Simulation summary

When a Ni_Mg center in columbite-type MgV2O6 is calculated with r2SCAN with HSE06 band edges (remark: further charges may be stable), the unpaired electron count at charge +2 is 0.00, the unpaired electron count at charge +1 is 1, the unpaired electron count at charge 0 is 2 and the unpaired electron count at charge -1 is 1.
We ran DFT-r2SCAN on Ti4Pt2O (Fd-3m, #227) and found that its average net Bader charge per Ti atom is 1.45 e, its average net Bader charge per Pt atom is -2.18 e and its average net Bader charge per O atom is -1.45 e.
When Al2SbP (I-42d) is calculated with phonons at Γ and the response to a field (r2SCAN+rVV10), the εs (AMSET input) is 10.9 and the effective POP energy is 52 meV.
When a two-dimensional crystal of CoFCl (P21/m, #11) (1 layer) is calculated with DFT-HSE06, the magnetization M is 1.00 μB/atom.
When Sc6ZrAl (Cmmm, #65) is calculated with DFT-r2SCAN, the heat of formation is -0.05 eV per atom.
When Cu3SbSe4 (I-42m, #121) is calculated with DFT-r2SCAN (remark: without LO-TO splitting), the highest-frequency Γ mode without LO–TO splitting is 206 cm⁻¹.
When GaP(110) on ThO2(110) is calculated with r2SCAN+rVV10, the work of separation per unit area is 1.46 J m⁻², the shortest distance across the interface is 1.94 angstrom and the potential step due to the interface dipole is 2.94 eV.
When AlMoO4 (Cmmm) is calculated with r2SCAN+U shifted to the HSE06 gap, the refractive index in the long-wavelength limit is 2.40, the high-frequency dielectric constant is 5.75, the index of refraction n for 589 nm light is 2.59, the optical anisotropy Δn in the long-wavelength limit is 0.371, the birefringence at 589 nm is 0.486 and the photon energy at which the direct absorption coefficient reaches 1 μm⁻¹ is 2.41 eV.
We ran DFT-HSE06 on Cd2Ru(CN)6 (P-31m, #162) and found that its computed Eg (direct) is 4.04 eV and its computed fundamental gap including spin–orbit effects is 3.98 eV.
We ran DFT-PBEsol on MoZn4 (Im-3m) and found that its DOS within ~0.2 eV of EF is 0.677 states/eV per atom, its near-EF spin polarization is -33.40 %, its Hill-averaged shear modulus GH is 17.81 GPa, its Young's modulus (Voigt–Reuss–Hill average) is 48.99 GPa, its C11 is 71.33 GPa and its C12 is 62.80 GPa.
When Cs5I4F (I4) is calculated with r2SCAN+rVV10, the principal component of the electric field gradient at the iodine site is -3.28 ×10²¹ V/m², the EFG asymmetry (I) is 0.48, the magnitude of the I quadrupole coupling constant is 54.5 MHz, the highest zero-field quadrupole resonance frequency of the I nuclei is 15.7 MHz, the principal component of the electric field gradient at the fluorine site is -0.47 ×10²¹ V/m² and the EFG asymmetry (F) is 0.00.
We ran DFT-r2SCAN on Ca3Cu2In7 (R-3m, #166) and found that its average net Bader charge per Ca atom is 1.35 e, its average net Bader charge per Cu atom is -0.42 e and its average net Bader charge per In atom is -0.46 e.
When a neutral V_Ga center (site 2 of 5) in Y3TiGa12 (P4/mmm, #123) (32-atom cell) is calculated with DFT-r2SCAN, the DOS within ~0.4 eV of EF is 0.367 states/eV per atom.
We ran DFT-r2SCAN on zinc-blende Si0.5Ge0.5 (+3.6% biaxial strain in the (111) plane) and found that its computed energy gap is 0.27 eV. In experiments on Si0.5Ge0.5 (alloy, amorphous), the optical gap is 1.43 eV (film, hydrogenated a-Si,Ge:H, about 50 at.% Ge, magnetron sputtered, Tauc plot).
We ran DFT-r2SCAN on Sc2Fe3Al (R-3m, #166) and found that its magnetization M is 0.00 μB/atom.
We ran DFT-HSE06 on a neutral V_Ca center in CaCrF6 (R-3, #148) (32-atom cell) (remark: doubtful) and found that its computed largest gap near EF is 1.609 eV.